Calculated properties

Within revPBE, CrB-type YSi is found to have a unit cell volume of 176.3 Å³, a number of formula units Z of 4 and a volume per atom of 22.04 Å³.
Within GGA-PBE, α-CsPbI₃ (#221) is found to have a volume of the unit cell of 267.3 Å³, a number of atoms in the cell of 5 and a volume per atom of 53.45 Å³.
YHf4Co5 (P4/mmm) was studied in PET-OMat-S (machine-learned potential), where its unit cell volume equals 163.1 Å³ and its number of formula units Z equals 1.
RhIrNi₂Al₄ (#25) was studied in r²SCAN, where its volume of the unit cell equals 101.0 Å³ and its number of formula units Z equals 1.
Within r²SCAN, Sr₂BeAs₂ (#36) is found to have a unit cell volume (20 atoms) of 533.6 Å³.
Within r²SCAN, MgIn2 (Pnma) is found to have a unit cell volume of 286.0 Å³ and a number of formula units Z of 4.
TiCoS₂ (#162) was studied in GGA-PBEsol (remark: doubtful), where its conventional cell volume (Z = 3) equals 164.1 Å³ and its volume per atom equals 13.67 Å³.
Within r²SCAN, Cs4AuIBrCl (P2/m) is found to have a conventional cell volume of 396.2 Å³ and a number of formula units Z of 1.
Ag4SrP2 (R-3m) was studied in GGA-PBEsol, where its cell volume V (hexagonal axes, 21 atoms) equals 399.6 Å³ and its volume per atom equals 19.03 Å³.
Within PBE+D3, Sn₃GeSe₈ (#10) is found to have a unit cell volume of 312.2 Å³ and a number of formula units Z of 1.
face-centered cubic Pd was studied in r²SCAN, where its unit cell volume (4 atoms) equals 59.83 Å³.
Within HISS, LaPdMnGe₂ (#22) is found to have a unit cell volume of 395.3 Å³ and a number of formula units Z of 4.
Within MACE-MPA-0 (machine-learned potential), Fe₄Ir₂PtNi (#12) is found to have a cell volume (16 atoms) of 209.9 Å³ and a volume per atom of 13.12 Å³.
Within r2SCAN+rVV10, MoGeBi (#115) is found to have a unit cell volume (Z = 26) of 1661 Å³.
Within vdW-DF-cx, Sr-åkermanite (Sr₂MgSi₂O₇) is found to have a unit cell volume (24 atoms) of 332.2 Å³ and a volume per atom of 13.84 Å³.
Within r²SCAN, Ba₂RhO₄ (#139) is found to have a unit cell volume (Z = 2) of 213.6 Å³.